## trigonal rubidium zirconium fluoride (Rb2ZrF6) in P-3m1, valence-band holes
HSE06+SOC results
remark: The holes are so heavy that they may hop rather than move in bands, which the calculation assumes
maximum PF/τ at room temperature: 13 ×10¹⁰ W/(m K² s)
maximum PF/τ at 600 K: 13 ×10¹⁰ W/(m K² s)
maximum PF/τ at 900 K: 13 ×10¹⁰ W/(m K² s)

## orthorhombic barium lanthanum oxide (BaLa2O4) in Cmcm, conduction-band electrons
r2SCAN+SOC results
maximum PF/τ at room temperature: 3.8 ×10¹⁰ W/(m K² s)
maximum PF/τ at 600 K: 10 ×10¹⁰ W/(m K² s)
maximum PF/τ at 900 K: 19 ×10¹⁰ W/(m K² s)